Simulation summary

[revTPSS] Ni2Ge [No. 129]: unit cell volume = 71.40 Å³, number of formula units Z = 2